DFT results

* alpha-Ga₄GeO₈, (001) face, O termination above Ga, from the bulk band edges: HSE06 hybrid DFT surface electron affinity (EA) 4.9 eV
* Ba₂TeSe (R3̄m), (101̄1) face, half a plane of Te termination above Ba, from the bulk band edges: HSE06 hybrid DFT surface electron affinity (EA) 2.9 eV
* KGaPo₂ (I4/mcm), (100) face, 8.7 Å thick film: HSE06 hybrid DFT surface electron affinity (EA) 3.6 eV
* AgZn2GaS4 (I-42m), (101) surface, ending in half a plane of Ag over S, from the bulk band edges: HSE06 hybrid DFT surface electron affinity (EA) 3.8 eV
* Ba₃P₂S₈ (barium orthothiophosphate) (P3̄m1), (101̄1) face, 2 S termination above Ba, from the bulk band edges: HSE06 hybrid DFT surface electron affinity (EA) 2.9 eV
* Sr2GeO4 (P21/m), (110) surface, 7.9 Å film: AM05 surface electron affinity (EA) 0.6 eV
* CaSn(AsO₄)₂ (C2/m), (112̄) face, O termination above O, from the bulk band edges: HSE06 hybrid DFT surface electron affinity (EA) 4.4 eV
* 6H-silicon carbide, (112̄0) face, SiC termination above SiC, from the bulk band edges: HSE06 hybrid DFT surface electron affinity (EA) 3.6 eV; vs lab value: SiC (6H, P63mc): surface electron affinity 3.8 eV
* KBaPO₄ (potassium barium phosphate) (Pnma), (100) face, Ba termination above O, from the bulk band edges: HSE06 hybrid DFT surface electron affinity (EA) -1.9 eV
* Sc3GaAlN5 (Imm2), (010) surface, 6.6 Å film: r2SCAN+D3(BJ)-ATM surface electron affinity (EA) 2.9 eV
* Ga₂AlVO₆ (C2/c), (001) face, O termination above 2 O, from the bulk band edges: HSE06 hybrid DFT surface electron affinity (EA) 3.5 eV
* In₅NP₂As₂ (Cm), (010) face, 6.1 Å thick film: r2SCAN meta-GGA surface electron affinity (EA) 4.2 eV
* GdAl₂₂O₃₄ (P1̄), (001) face, 2 Al termination above 8 O, from the bulk band edges: HSE06 hybrid DFT surface electron affinity (EA) 1.8 eV
* cryolite-type trisodium hexahydroaluminate, (010) face, H termination above H and NaH, from the bulk band edges: HSE06 hybrid DFT surface electron affinity (EA) 1.8 eV
* CaPb₂UO₆ (P2₁/c), (001) face, PbO termination above O, from the bulk band edges: HSE06 hybrid DFT surface electron affinity (EA) 2.8 eV
* SrGeO3 (Pm-3m), (100) surface, ending in GeO2 over SrO, from the bulk band edges: r2SCAN meta-GGA surface electron affinity (EA) 5.7 eV